First-principles data

formula  space group  system  functional  V/N [Å³ per atom]
Sc4NiRu2Sn  No. 166  -  r2SCAN  18
Mn2Cu4Ga9  No. 164  -  r2SCAN  15
C5H6N2S4  P-1  at 6 GPa  r2SCAN+D3(BJ)  10
Co2TaAsO6  P-3  -  r2SCAN+U+rVV10  12